First-principles data

Q: What does MACE-MPA-0 (machine-learned potential) give for AlW4Mo5 intermetallic in P4/mmm, No. 123?
A: The unit cell volume (10 atoms) is 157.2 Å³.

Q: What does rMS-RPBEl give for Li3Ga in Fm-3m?
A: The unit cell volume (Z = 4) is 265.2 Å³.

Task: estimate the DFT (PBEsol) result for SnP3 in R-3m.
Answer: unit cell volume (hexagonal axes) 483.9 Å³, number of atoms in the cell 24 and volume per atom 20.16 Å³

Q: What does HSE06 hybrid DFT give for Al4BNAs4 in R3m, No. 160?
A: The unit cell volume (hexagonal axes) is 547.9 Å³, the number of formula units Z is 3 and the volume per atom is 18.26 Å³.

Task: estimate the DFT (PBE) result for WSi2N4 in P63/mmc.
Answer: unit cell volume 160.9 Å³, number of atoms in the cell 14 and volume per atom 11.49 Å³

Q: What does r2SCAN meta-GGA give for V5Zn intermetallic in Cmmm, No. 65?
A: The unit cell volume is 159.8 Å³, the number of formula units Z is 2 and the volume per atom is 13.31 Å³.

Task: estimate the DFT (PBEsol) result for CaLa2Zn3 intermetallic in P4/mmm, No. 123.
Answer: unit cell volume 148.3 Å³ and number of atoms in the cell 6

Q: What does r²SCAN+D3(BJ) give for Hf3NbAl2 intermetallic in P-3m1, No. 164?
A: The unit cell volume is 112.6 Å³ and the number of atoms in the cell is 6.

Q: What does PET-OMat-S+D3(BJ) (machine-learned potential) give for Mo2S3Te in P3m1, No. 156?
A: The unit cell volume is 113.5 Å³ and the number of formula units Z is 1.

Task: estimate the r²SCAN+rVV10 result for Bi2PdHfSe6 in P-1.
Answer: unit cell volume (Z = 8) 2142 Å³

Task: estimate the vdW-DF2 result for tungsten oxytetrachloride in I4, No. 79.
Answer: unit cell volume (Z = 2) 301.8 Å³

Q: What does HSEsol give for Cs2SnI2Cl2 in Pbam, No. 55?
A: The unit cell volume is 589.7 Å³ and the number of atoms in the cell is 14.